## RhIn3 [P42/mnm]
r²SCAN results
heat capacity at constant pressure at 300 K: 98.4 J/(mol K)
specific heat at 300 K: 0.220 J/(g K)
electrons part of heat capacity: 0.8 J/(mol K)

## 2H-NbSe2 [P63/mmc]
r2SCAN+rVV10 results
heat capacity at constant pressure at 300 K: 71.4 J/(mol K)
specific heat at 300 K: 0.284 J/(g K)
electrons part of heat capacity: 0.9 J/(mol K)
experiment: heat capacity 73.52 J/(mol K) (298.15 K)